Compound; Symmetry; Method; Density [g/cm³]; Energy above competing phases [meV/atom]; Cohesive energy [eV/atom]
Br₆Cl₂Li₆Mg; Cm, No. 8; r2SCAN; 2.63; 43; 3.23